At the r2SCAN+rVV10 level, Li2HgBr4 (I-4) shows a phonon entropy at 50 K of 73.5 J/(mol K), a phonon entropy at 100 K of 142.8 J/(mol K), a phonon entropy at 200 K of 238.0 J/(mol K), a phonon entropy at 298 K of 301.0 J/(mol K), a phonon entropy at 600 K of 418.6 J/(mol K) and a phonon entropy at 1000 K of 506.8 J/(mol K).
At the r2SCAN level, beryllium monoxide (BeO) (P4₂/mnm) shows a phonon entropy at 50 K of 0.2 J/(mol K), a phonon entropy at 100 K of 1.0 J/(mol K), a phonon entropy at 200 K of 6.4 J/(mol K), a phonon entropy at 298 K of 14.4 J/(mol K), a phonon entropy at 600 K of 38.2 J/(mol K) and a phonon entropy at 1000 K of 60.8 J/(mol K). Measurements on BeO (bromellite, P63mc) find a standard entropy of 3.37 cal/(mol K) (298 K).
At the r2SCAN level, La4Cu4O4SeS3 (P4mm) shows a phonon entropy at 50 K of 64 J/(mol K), a phonon entropy at 100 K of 184 J/(mol K), a phonon entropy at 200 K of 379 J/(mol K), a phonon entropy at 298 K of 517 J/(mol K), a phonon entropy at 600 K of 781 J/(mol K) and a phonon entropy at 1000 K of 981 J/(mol K).
According to r2SCAN, GaSnAsO₆ (P3̄1c) has a phonon entropy at 50 K of 4.5 J/(mol K), a phonon entropy at 100 K of 24.3 J/(mol K), a phonon entropy at 200 K of 79.2 J/(mol K), a phonon entropy at 298 K of 134.1 J/(mol K), a phonon entropy at 600 K of 262.8 J/(mol K) and a phonon entropy at 1000 K of 369.9 J/(mol K).
According to r2SCAN, lithium hexafluorogermanate (Li₂GeF₆) (P321) has a phonon entropy at 50 K of 10.8 J/(mol K), a phonon entropy at 100 K of 41.4 J/(mol K), a phonon entropy at 200 K of 115.2 J/(mol K), a phonon entropy at 298 K of 179.1 J/(mol K), a phonon entropy at 600 K of 317.7 J/(mol K) and a phonon entropy at 1000 K of 427.5 J/(mol K).
At the r2SCAN level, ScCoAl₅ (P4/mmm) shows a phonon entropy at 50 K of 4.2 J/(mol K), a phonon entropy at 100 K of 30.1 J/(mol K), a phonon entropy at 200 K of 99.4 J/(mol K), a phonon entropy at 298 K of 156.1 J/(mol K), a phonon entropy at 600 K of 269.5 J/(mol K) and a phonon entropy at 1000 K of 357.0 J/(mol K).
At the r2SCAN level, La₄MgSi₃O₁₃ (P6₃) shows a phonon entropy at 50 K of 27 J/(mol K), a phonon entropy at 100 K of 105 J/(mol K), a phonon entropy at 200 K of 271 J/(mol K), a phonon entropy at 298 K of 407 J/(mol K), a phonon entropy at 600 K of 710 J/(mol K) and a phonon entropy at 1000 K of 960 J/(mol K).
At the r2SCAN level, cubic LiRhO₂ shows a phonon entropy at 50 K of 2.8 J/(mol K), a phonon entropy at 100 K of 13.2 J/(mol K), a phonon entropy at 200 K of 42.8 J/(mol K), a phonon entropy at 298 K of 70.4 J/(mol K), a phonon entropy at 600 K of 130.8 J/(mol K) and a phonon entropy at 1000 K of 179.6 J/(mol K).